Simulation summary

formula	symmetry	case	theory	remark	specific surface energy [J/m^2]
CsAuSe₂S	C2/c	(001) surface, 10.6 Å thick film	DFT (r2SCAN)	-	0.12
V₁₂Cu₃Ga₄AlN₄	P1	(110) surface	DFT (r2SCAN)	-	2.54
Ti₃Sn₂O₁₀	Cmm2	(100) surface, terminated by 5 O, with Ti₆Sn₄O₁₀ beneath	DFT (r2SCAN)	-	0.97
K2LiBO3	C2	(201) surface	DFT (r2SCAN)	-	0.49
BaPd₅Sb₄	P4/n	(121) surface	DFT (r2SCAN)	perhaps lowered by a distortion	0.55
Pb₂SiSe₄	P2₁/c	(102̄) surface	r2SCAN+rVV10	-	0.22
Ba₃SeO₆	C2/m	(111̄) surface	DFT (r2SCAN)	-	0.68
ZnCo2O4	Fd-3m	(100) surface, no spin	DFT (r2SCAN)	may be polar	2.21
KHgSbS₃	C2/c	(113̄) surface, terminated by a half-occupied layer of K, with S beneath	r2SCAN+rVV10	-	0.38
ZrI₂	P6₃/mmc	(0001) surface	r2SCAN+rVV10	-	0.15
CdBeTe₂	Pna2₁	(120) surface	r2SCAN+rVV10	-	0.41
CuHg₂BS₄	I4̄	(100) surface	DFT (r2SCAN)	-	0.30
Nb₆AlSb	Pm3̄	(211) surface	DFT (r2SCAN)	-	2.01
Ca2C3	I-43d	(111) surface	DFT (r2SCAN)	-	0.92
tetragonal SiS₂	I4̄2d	(101) surface	r2SCAN+rVV10	-	0.89
orthorhombic Sc₂W₃O₁₂	-	(100) surface, O-terminated, with O and WO beneath	DFT (r2SCAN)	-	0.42
orthorhombic perovskite ZnGeO₃	-	(100) surface, 10.1 Å thick film	r2SCAN+SOC	doubtful: it includes the strain energy of another functional's geometry	1.20
SiTe	Pnma	(110) surface	r2SCAN+rVV10	-	0.20
BaBi₃	Pm3̄m	(311) surface	r2SCAN+rVV10	-	0.55
BiInS₂	R3̄m	(0001) surface	r2SCAN+rVV10	-	0.26
HoFeCo	Imma	(101) surface	DFT (r2SCAN)	-	1.69
alpha-Pt₂Si	-	(101) surface	DFT (r2SCAN)	-	1.41
β-BiNbO₄	-	(102̄) surface	DFT (r2SCAN)	-	0.69
BiPO₄	C2/c	(201̄) surface	DFT (r2SCAN)	perhaps lowered by a distortion	0.52
Sc4InSnC2	P-6m2	(11-20) surface, 8.3 Å film	vdW-DF3-opt2	doubtful: it includes the strain energy of another functional's geometry	1.65
LaRuGe₂	P2₁/m	(001) surface	DFT (r2SCAN)	-	1.07
Zr₃NiAs₂	Pnma	(101) surface, treated as non-magnetic	DFT (r2SCAN)	-	1.73
BaSO₄	Pnma	(001) surface, 7.1 Å thick film	DFT (r2SCAN)	-	0.40
olivine-type MgAl₂S₄	-	(210) surface	DFT (r2SCAN)	may be polar	0.72
Hf₂Au	I4/mmm	(107) surface	DFT (r2SCAN)	-	1.94
IrRh₂CoAl₄	R3̄m	(101̄0) surface, 6.0 Å thick film	hybrid DFT (HSE06)	doubtful: it includes the strain energy of another functional's geometry	2.17
Y₁₁AgNb₃ReO₂₈	P1	(010) surface	DFT (r2SCAN)	-	1.00